| crystal | space group | theory | result |
|---|---|---|---|
| ordered Pt2Ge0.5Si0.5 | P4/mmm | r2SCAN | unit cell volume 96.34 Å³; number of atoms in the cell 6 |
| Hf2SnS5Se | P3m1 | HSE06+D3 | unit cell volume (9 atoms) 210.6 Å³ |
| In2PO5 | P-1 | LDA | unit cell volume 193.5 Å³; number of formula units Z 2; volume per atom 12.10 Å³ |
| BaTlO6I | P312 | PBEsol | unit cell volume (9 atoms) 149.4 Å³ |
| Nb6PtSn | Pm-3 | PET-MAD-S 1.6 (machine-learned potential) | unit cell volume (Z = 1) 144.3 Å³ |
| scandium tantalate | P-4m2 | PBE | unit cell volume 64.70 Å³; number of atoms in the cell 6 |
| hexagonal boron nitride | - | LDA | unit cell volume (4 atoms) 34.81 Å³ |
| Y2CdCu | P4/mmm | PET-MAD-S 1.6 (machine-learned potential) | unit cell volume (4 atoms) 93.72 Å³ |
| GdSc2GaAl | P4_2nm | r2SCAN | unit cell volume (Z = 4) 447.2 Å³ |
| CuVMoO5(TeO3) | P2_1/c | r2SCAN | unit cell volume (Z = 4) 754.6 Å³ |
| α-PbO2 | Pbcn | PBEsol | unit cell volume 165.3 Å³; number of formula units Z 4 |
| Hf2TiVO8 | Pmmn | PBEsol | unit cell volume (Z = 2) 268.4 Å³ |